First-principles data

compound & symmetry & case & experimental value & functional & PM-phase electronic gap within DMFT [eV] & largest screened local moment along one axis from paramagnetic DMFT [Bohr magnetons] & largest instantaneous local magnetic moment along one axis from DMFT [Bohr magnetons] \\
\hline
MnB₂O₄ & P2₁, #4 & double counting: following, kelvin: 600 & - & PBEsol+DMFT at 600 K, paramagnetic & 6.2 & 4.9 & 4.89 \\
Li₂NiAlO₄ (lithium nickel aluminum oxide) & P2/c, #13 & double counting: following, kelvin: 600 & - & PBEsol+DMFT at 600 K, paramagnetic & 0.3 & 1.0 & 1.34 \\
La₂NiGaO₆ (lanthanum nickel gallium oxide) & P2₁/c, #14 & double counting: following, kelvin: 600 & - & PBEsol+DMFT at 600 K, paramagnetic & 0.0 & 1.0 & 1.36 \\
MgNiO₂ (magnesium nickel oxide) & P4/mmm, #123 & double counting: following, kelvin: 600 & - & PBEsol+DMFT at 600 K, paramagnetic & 4.5 & 1.9 & 1.91 \\
NiO(OH) & Cm & double counting: following, kelvin: 600 & NiO(OH) (phase not stated): optical gap 1.75 eV (approximate, n-type, charged electrode material, optical absorption) & PBEsol+DMFT at 600 K, paramagnetic & 0.0 & 1.0 & 1.36 \\
spinel ZnCr₂Se₄ & - & double counting: following, kelvin: 600 & ZnCr2Se4 (spinel, Fd-3m): optical gap 1.3 eV (298 K) & PBEsol+DMFT at 600 K, paramagnetic & 1.1 & 3.2 & 3.42 \\
CrSiO₃ & Pmma, #51 & double counting: following, kelvin: 600 & - & PBEsol+DMFT at 600 K, paramagnetic & 3.7 & 3.9 & 3.95 \\